Simulation summary

Crystal, Symmetry, Method, Result
orthorhombic SnCo2Hf2, Cmmm, r2SCAN, mean Co spin moment together with the spin it induces in its surroundings 0.54 Bohr magnetons
hexagonal ScYGe, P-62m, r2SCAN, mean Y spin moment together with the spin it induces in its surroundings 0.87 Bohr magnetons; mean Sc spin moment together with the spin it induces in its surroundings 1.1 Bohr magnetons